MACE-MPA-0 (machine-learned potential) predicts that Mg2CuAlS4 [#121] has a K0 of 63 GPa. r²SCAN gives ZrCoNiSi2 [#119] a K0 of 181 GPa. r²SCAN predicts that Ti3Co2Au [#123] has a K0 of 155 GPa. WC gives CaLa2InS [#123] a K0 of 52 GPa. vdW-DF3-opt1 gives NbPtGa [F-43m] a K0 of 178 GPa. r²SCAN gives Ti8Al4C3O [#164] a K0 of 151 GPa. r²SCAN gives LaScGe [#139] (no spin) a K0 of 63 GPa. MS2 gives rhombohedral perovskite praseodymium orthoaluminate a K0 of 206 GPa.